Within r2SCAN, hexagonal TaSnS₂ (No. 187) is found to have an average Bader volume per Sn atom of 27.4 Å³, an average Bader volume per Ta atom of 13.1 Å³ and an average Bader volume per S atom of 21.8 Å³.
Within r2SCAN+rVV10, trigonal Mo₃Te₄Se₂ (No. 156) is found to have an average Bader volume per Mo atom of 15.4 Å³, an average Bader volume per Te atom of 30.2 Å³ and an average Bader volume per Se atom of 27.4 Å³.
hexagonal Li₇RbGe₈ (No. 186) was studied in r2SCAN, where its average Bader volume per Rb atom equals 30.9 Å³, its average Bader volume per Li atom equals 4.1 Å³ and its average Bader volume per Ge atom equals 34.5 Å³.
Within r2SCAN, orthorhombic Au₅Ag₃ (No. 65) is found to have an average Bader volume per Ag atom of 15.5 Å³ and an average Bader volume per Au atom of 18.5 Å³.
monoclinic CdLa₂O₄ (No. 12) was studied in r2SCAN, where its average Bader volume per La atom equals 18.8 Å³, its average Bader volume per Cd atom equals 20.9 Å³ and its average Bader volume per O atom equals 15.6 Å³.
hexagonal AgZr₆Te₂ (No. 189) was studied in r2SCAN, where its average Bader volume per Zr atom equals 18.9 Å³, its average Bader volume per Ag atom equals 25.4 Å³ and its average Bader volume per Te atom equals 30.9 Å³.
Mg2IrSi2 (P4/mbm) was studied in r2SCAN, where its average Bader volume per Mg atom equals 5.8 Å³, its average Bader volume per Ir atom equals 28.4 Å³ and its average Bader volume per Si atom equals 20.2 Å³.
monoclinic GaCuCoLa₂ (No. 11) was studied in r2SCAN, where its average Bader volume per La atom equals 26.0 Å³, its average Bader volume per Co atom equals 19.5 Å³, its average Bader volume per Cu atom equals 23.1 Å³ and its average Bader volume per Ga atom equals 20.2 Å³.